PET-OMat-S (machine-learned potential) gives Sr2PtP (space group Amm2) a volume of the unit cell of 214.3 Å³ and a number of atoms in the cell of 8.
r²SCAN gives Hg4TeSeS2 (space group Cm) (remark: doubtful) a cell volume (16 atoms) of 467.2 Å³ and a volume per atom of 29.20 Å³.